Calculated properties

1. Ba2LaNbO6 in C2/m: MACE-MPA-0 (machine-learned potential) volume of the conventional unit cell (20 atoms) 333.5 Å³
2. Au2InNiPd in P3m1: PET-OMat-S (machine-learned potential) volume of the conventional unit cell 91.19 Å³, number of atoms in the cell 5
3. Al2Co2MoNi in I4mm: HSE06 (remark: doubtful: it relaxed to a cell whose proportions differ from the given one's by over 8%) volume of the conventional unit cell 299.5 Å³, number of formula units Z 4, volume per atom 12.48 Å³
4. BCHf2 in Cmcm: r2SCAN volume of the conventional unit cell 205.4 Å³, number of formula units Z 4
5. Cr6GaGe in Pm-3: SevenNet-0 (machine-learned potential) volume of the conventional unit cell 96.55 Å³, number of formula units Z 1
6. CaNiRuSi2 in I-4m2: HSE06 volume of the conventional unit cell 158.2 Å³, number of atoms in the cell 10
7. B3Be4CsO9 in Pnma: r2SCAN volume of the conventional unit cell 724.2 Å³, number of formula units Z 4
8. HfMoN2 in P-3m1: MACE-MPA-0 (machine-learned potential) volume of the conventional unit cell 45.07 Å³, number of formula units Z 1
9. IrNbZn in F-43m: r2SCAN volume of the conventional unit cell (Z = 4) 217.1 Å³
10. Ge2HfNi2Si2Zr3 in Cm: PBEsol volume of the conventional unit cell (20 atoms) 319.2 Å³, volume per atom 15.96 Å³
11. C2O2Rb in C2/m: PBEsol volume of the conventional unit cell 333.1 Å³, number of atoms in the cell 20
12. lead tetrafluoride (PbF4) in I4/mmm: PET-OMat-S+D3(BJ) (machine-learned potential) volume of the conventional unit cell (10 atoms) 153.5 Å³
13. Co2Fe3Y in P6/mmm: r2SCAN volume of the conventional unit cell 87.06 Å³, number of formula units Z 1
14. Cs2PtI6 in Fm-3m: r2SCAN volume of the conventional unit cell 1548 Å³, number of formula units Z 4, volume per atom 43.00 Å³
15. monoclinic zirconia: SevenNet-0 (machine-learned potential) volume of the conventional unit cell (12 atoms) 146.6 Å³
16. AgH2LiO2 in Pm: PBE volume of the conventional unit cell 68.26 Å³, number of atoms in the cell 6
17. AlGa2In3Sb6 in Pmm2: PET-OMat-S (machine-learned potential) volume of the conventional unit cell 398.6 Å³, number of formula units Z 1
18. InMoO4 in Cmmm: PBEsol volume of the conventional unit cell 144.0 Å³, number of formula units Z 2, volume per atom 12.00 Å³
19. Nb in Im-3m: MEAM (force field) volume of the conventional unit cell (2 atoms) 36.02 Å³
20. Mg3Tm in Pm-3m: r²SCAN+rVV10 volume of the conventional unit cell 102.2 Å³, number of atoms in the cell 4
21. wurtzite aluminum arsenide in P6_3mc: SevenNet-l3i5+D3(BJ) (machine-learned potential) volume of the conventional unit cell 91.06 Å³, number of atoms in the cell 4, volume per atom 22.76 Å³
22. MgS3Sr2 in P-3m1: r2SCAN volume of the conventional unit cell 144.1 Å³, number of atoms in the cell 6, volume per atom 24.02 Å³
23. Ag2PdSn in P4/mmm: r2SCAN volume of the conventional unit cell (4 atoms) 70.92 Å³
24. Co2Ga2IrMn2Pd in P-4m2: PBEsol volume of the conventional unit cell 102.1 Å³, number of atoms in the cell 8